{"formula": "Sr3Cu2In9", "sg": "Immm", "xc": "r2SCAN", "unscreened Drude plasma energy [eV]": 4.20, "minimum unscreened plasma energy over polarizations [eV]": 3.69, "lowest volume plasmon energy E_p [eV]": 11.27, "plasmonic figure of merit −ε′/ε″ at 633 nm": 0.14, "total solar absorptance of an opaque surface [%]": 35, "light transmittance τ_v of a 10 nm layer [%]": 18}
{"formula": "BaAu₃", "sg": "R3̄m", "xc": "r2SCAN", "unscreened Drude plasma energy [eV]": 4.34, "minimum unscreened plasma energy over polarizations [eV]": 1.89, "lowest volume plasmon energy E_p [eV]": 6.89, "interband transition threshold [eV]": 0.33, "plasmonic figure of merit −ε′/ε″ at 633 nm": 0.78, "total solar absorptance of an opaque surface [%]": 44}